Computed values

- TiTa (P2_1/m): PET-OMat-S (machine-learned potential) unit cell volume (4 atoms) 71.16 Å³
- C20H28Na2O26Zn (C2/m): r²SCAN+rVV10 unit cell volume (Z = 2) 1415 Å³, volume per atom 9.190 Å³
- Rb2PdCl2FBr (Amm2): DFT-HSE06 unit cell volume 436.2 Å³, number of formula units Z 2, volume per atom 31.16 Å³
- CaSnP2Se6 (P-1): DFT-r2SCAN unit cell volume 513.2 Å³, number of formula units Z 2, volume per atom 25.66 Å³
- thorium hexaboride (ThB6) (Pm-3m): r²SCAN+D4 unit cell volume (7 atoms) 68.75 Å³
- Ag3VTe4 (P-43m): DFT-HSE06 unit cell volume (Z = 1) 274.1 Å³
- CaLa2ScTe4 (P2/m): r²SCAN+rVV10 unit cell volume (8 atoms) 246.7 Å³, volume per atom 30.84 Å³
- BN (F-43m): GFN1-xTB (tight binding) unit cell volume (8 atoms) 47.12 Å³
- MnFe2P (Fm-3m): DFT-r2SCAN unit cell volume 170.9 Å³, number of atoms in the cell 16
- LaZrO2N (Pnma): DFT-r2SCAN unit cell volume (Z = 4) 281.6 Å³
- TiSnTe (P4/nmm): DFT-r2SCAN unit cell volume 134.8 Å³, number of atoms in the cell 6
- Cs2BaCd2Te4 (C2/m): DFT-PBEsol unit cell volume 721.5 Å³, number of atoms in the cell 18
- In2Ga3N5 (Cm): DFT-HSE06 unit cell volume (20 atoms) 258.3 Å³
- titanite-type CaAlTaO5: DFT-PBEsol unit cell volume (Z = 4) 401.6 Å³, volume per atom 12.55 Å³
- SrRuCdH6 (Cm): rev-vdW-DF2 unit cell volume 197.7 Å³, number of atoms in the cell 18
- HfV3 (Fm-3m): DFT-PBEsol unit cell volume (16 atoms) 238.1 Å³
- Li2RhPb (F-43m): DFT-r2SCAN unit cell volume 258.2 Å³, number of formula units Z 4, volume per atom 16.14 Å³
- ScBe4C2N (P-3m1): DFT-r2SCAN unit cell volume (8 atoms) 67.04 Å³
- RuZrNbN2 (R3m): DFT-PBEsol unit cell volume (hexagonal axes, 15 atoms) 182.4 Å³
- MgCd2ZnTe4 (I-4): HSE06+D3 unit cell volume (16 atoms) 504.0 Å³
- La2Zn5Sn (Amm2): r²SCAN+rVV10 unit cell volume (16 atoms) 335.8 Å³, volume per atom 20.99 Å³
- Na2LiBi (R3m): r²SCAN+rVV10 unit cell volume (hexagonal axes) 593.0 Å³, number of formula units Z 6
- Ba2ThMg2Bi4 (C2/m): r²SCAN+rVV10 unit cell volume 630.5 Å³, number of atoms in the cell 18, volume per atom 35.03 Å³
- NaKBr2 (Fm-3m): PET-OMat-S+D3(BJ) (machine-learned potential) unit cell volume 443.6 Å³, number of formula units Z 4
- ZnCd3S4 (Cm): DFT-PBE unit cell volume (16 atoms) 397.9 Å³
- Fe3NiAs2 (Pmn21): MACE-MPA-0 (machine-learned potential) unit cell volume (12 atoms) 152.3 Å³
- IrGe2 (C2/m): DFT-r2SCAN unit cell volume (Z = 4) 197.3 Å³, volume per atom 16.44 Å³
- Tl (P63/mmc): RPBE unit cell volume 67.54 Å³, number of atoms in the cell 2
- Ti2Nb2Ru (I4/mmm): PET-OMat-S (machine-learned potential) unit cell volume 164.7 Å³, number of atoms in the cell 10
- La2Lu2S4TeSe (C2): DFT-HSE06 unit cell volume 618.1 Å³, number of formula units Z 2, volume per atom 30.90 Å³
- Zn2Ag3 (C2/m): DFT-PBEsol unit cell volume (10 atoms) 155.1 Å³
- Sr2AlO3F (P4/nmm): DFT-r2SCAN unit cell volume 183.3 Å³, number of atoms in the cell 14